{"compound": "clinopyroxene CaFeSi₂O₆", "system": "Ca 2p XPS peak, reference: calcium, in space group 225", "method": "r2SCAN", "initial-state core-level shift [eV]": -1.00}